Computed values

r2SCAN with HSE06 band edges gives V3Sn on diamond(110) (remark: this method failed its lab check) an Ec − EF at the interface of 4.40 eV and an EF − Ev at the interface of 0.89 eV.
r2SCAN with HSE06 band edges predicts that TiSi2 deposited on Si(001), with interfacial La (remark: this method failed its lab check) has an Ec − EF at the interface of 0.40 eV and an EF − Ev at the interface of 0.72 eV.
r2SCAN+rVV10 with HSE06 band edges predicts that cubic ScSe(100) on tetragonal ZnAl2Te4(100) (remark: this method failed a lab check: a barrier's change between two metals on one substrate) has an Ec − EF at the interface of 0.81 eV and an EF − Ev at the interface of 1.38 eV.
r2SCAN+rVV10 with HSE06 band edges predicts that rhombohedral HgIn(11-20) on tetragonal YPO4(100) (remark: this method failed a lab check: a barrier's change between two metals on one substrate) has an Ec − EF at the interface of 3.15 eV and an EF − Ev at the interface of 4.72 eV.
r2SCAN+rVV10 with HSE06 band edges gives Pnnm PtGe2(101) on F-43m YNiSb(100) (remark: this method failed a lab check: a barrier's change between two metals on one substrate) an Ec − EF at the interface of 0.23 eV and an EF − Ev at the interface of 0.17 eV.
r2SCAN with HSE06 band edges predicts that WIr3 deposited on BP(001) (remark: this method failed its lab check) has an Ec − EF at the interface of 1.18 eV and an EF − Ev at the interface of 0.77 eV.
r2SCAN+rVV10 with HSE06 band edges gives tetragonal Hf2Ge(101) on rhombohedral RbTmO2(10-11) (remark: this method failed a lab check: a barrier's change between two metals on one substrate; 4f levels left out) an Ec − EF at the interface of 0.31 eV and an EF − Ev at the interface of 4.80 eV.
r2SCAN+rVV10 with HSE06 band edges gives monoclinic TaTe2(20-1) on monoclinic Ta2O5(100) (remark: this method failed a lab check: a barrier's change between two metals on one substrate) an Ec − EF at the interface of 0.937 eV and an EF − Ev at the interface of 3.75 eV.
r2SCAN+rVV10 with HSE06 band edges gives NiAl(110) on MgAl2O4(001) (spinel structure) an Ec − EF at the interface of 3.52 eV.
r2SCAN+rVV10 with HSE06 band edges gives M′-fergusonite-type YTaO4(−111) with a Mo(110) overlayer an Ec − EF at the interface of 1.44 eV.
r2SCAN+rVV10 with HSE06 band edges gives P4/mmm Ba2Nb5O9(001) on F-43m HfPdSn(100) (remark: this method failed a lab check: a barrier's change between two metals on one substrate) an Ec − EF at the interface of 0.208 eV and an EF − Ev at the interface of 0.373 eV.
r2SCAN with HSE06 band edges predicts that RhO2 deposited on Ge(001) (remark: this method failed its lab check) has an Ec − EF at the interface of 0.73 eV.